DFT results

PdC10N2H10Cl2 in #2; r2SCAN+rVV10; nitrogen electric field gradient (Vzz) -3.93 ×10²¹ V/m²; N quadrupolar asymmetry parameter ηQ 0.09; magnitude of the N quadrupole coupling constant 1.94 MHz; maximum nitrogen nuclear quadrupole resonance (NQR) frequency 1.50 MHz; chlorine electric field gradient (Vzz) 18.4 ×10²¹ V/m²; Cl quadrupolar asymmetry parameter ηQ 0.15